Simulation summary

Formula & Symmetry & Theory & Result \\
\hline
Ti6C5S & C2/m & r2SCAN & unit cell volume 263.5 Å³; number of atoms in the cell 24; volume per atom 10.98 Å³ \\
Pt2MnSe3 & P-3m1 & PBEsol & volume of the unit cell 229.0 Å³; number of formula units Z 2 \\
Hf2SnSSe5 & P3m1 & rev-vdW-DF2 & cell volume (Z = 1) 224.5 Å³ \\
AlB3As4 & Pmm2 & GFN1-xTB (tight binding) & unit cell volume 284.6 Å³; number of formula units Z 2; volume per atom 17.79 Å³ \\
V3C & Cmcm & r2SCAN+D3(BJ)-ATM & volume of the unit cell (Z = 4) 170.0 Å³ \\
InAu3O2 & Cmme & r2SCAN & unit cell volume 454.9 Å³; number of atoms in the cell 24 \\
Cu3In2 & Fddd & PBEsol & unit cell volume (40 atoms) 644.9 Å³ \\
AgZnGaS$_{3}$ & Cm, #8 & r2SCAN & cell volume V (12 atoms) 250.4 Å³ \\